First-principles data

compound; symmetry; system; functional; remark; result
Cr6N; P-31m; -; BLYP; -; density of states within about 0.2 eV of the Fermi level 1.260 states/eV per atom
Ba2Ag4Sn3P; P-4m2; -; GAM; -; density of states within about 0.2 eV of the Fermi level 0.535 states/eV per atom
Y2PdMn3Ga4; P-4m2; -; GGA-PBEsol; -; "density of states within about 0.2 eV of the Fermi level 0.758 states/eV per atom; spin polarisation near the Fermi level -23.69 %; shear modulus (Hill average) 32.68 GPa; Young's modulus (Hill average) 88.06 GPa; elastic constant C11 116.8 GPa; elastic constant C12 73.95 GPa"
YPb2; Cmcm; -; HSEsol+SOC; -; density of states within about 0.2 eV of the Fermi level 0.482 states/eV per atom
YNi3Si2; P6/mmm; -; vdW-DF-cx; -; density of states within about 0.2 eV of the Fermi level 0.736 states/eV per atom
Sc6RuGa2; P-62m; (10-10) surface, 6.6 Å thin film; r²SCAN; -; density of states within about 0.2 eV of the Fermi level 1.274 states/eV per atom
ZrRhCuSi2; I-4m2; (100) surface, 5.6 Å thin film; SG4; -; density of states within about 0.2 eV of the Fermi level 0.924 states/eV per atom
Ni3AuInBi; P3m1; (11-20) surface, 4.4 Å thin film; AM05; -; density of states within about 0.2 eV of the Fermi level 0.920 states/eV per atom
Ti4GaO2S; P-6m2; -; AM05; -; density of states within about 0.2 eV of the Fermi level 0.736 states/eV per atom
Ba2Cu4Sn3Bi; P-4m2; +2% biaxial strain in the (100) plane, other dimensions held; GGA-PBEsol; doubtful; density of states within about 0.2 eV of the Fermi level 0.548 states/eV per atom
anti-ThCr2Si2-type Gd2BiO2; -; +1% axial strain in the [001] direction; GGA-PBEsol; -; "density of states within about 0.2 eV of the Fermi level 0.140 states/eV per atom; spin polarisation near the Fermi level -11.84 %; largest spin moment on one atom 6.830 μB; energy relative to the unstrained cell 0.579 meV/atom; uniaxial stress, positive in tension 0.916 GPa"
TlNa2AgO2; I4/mmm; -; r²SCAN; -; density of states within about 0.2 eV of the Fermi level 0.032 states/eV per atom
Ti6AlGaN2; Amm2; constrained to the Zr6AlGaN2 lattice; GGA-PBEsol; -; density of states within about 0.2 eV of the Fermi level 0.775 states/eV per atom
Mn4Ni5; I4/mmm; -; GGA-PBEsol; not the ground state; "density of states within about 0.2 eV of the Fermi level 0.948 states/eV per atom; spin polarisation near the Fermi level 62.24 %; largest spin moment on one atom 2.834 μB"
CdSnAsSb; R3m; +4.5% strain along the [0001] axis, no transverse cell relaxation; HSE; -; "density of states within about 0.2 eV of the Fermi level 0.020 states/eV per atom; energy relative to the unstrained cell 12.33 meV/atom; uniaxial stress, positive in tension 2.467 GPa"
RhAlCu2; Pmm2; -; r²SCAN; -; density of states within about 0.2 eV of the Fermi level 0.384 states/eV per atom